First-principles data

α-cesium lead bromide was studied in PET-MAD-S 1.6 (machine-learned potential), where its unit-cell volume equals 209.3 Å³ and its number of formula units Z equals 1.
Within PBE, Rh2Sc7Y (space group #7) is found to have a volume of the unit cell of 459.8 Å³ and a number of formula units Z of 2.
GaSc3In2N6 (space group #6) was studied in PBEsol, where its volume of the conventional unit cell (Z = 1) equals 136.8 Å³.
Within optB88-vdW, rhombohedral tungsten disulfide is found to have a unit cell volume (hexagonal axes) of 165.2 Å³, a number of formula units Z of 3 and a volume per atom of 18.36 Å³.
Within r2SCAN+rVV10, Ga2Zn2Sr2Ba (space group #166) is found to have a unit cell volume (hexagonal axes, Z = 3) of 661.1 Å³.
PmCmV2O8 (space group I-4m2) was studied in r2SCAN, where its volume of the unit cell (24 atoms) equals 342.0 Å³.
Within r2SCAN, InAg2 (space group #141) is found to have a unit cell volume (24 atoms) of 454.2 Å³ and a volume per atom of 18.92 Å³.
VLi3Te4 (space group #215) was studied in PBEsol (remark: doubtful: two programs disagree under PBEsol), where its unit cell volume (Z = 1) equals 269.5 Å³ and its volume per atom equals 33.69 Å³.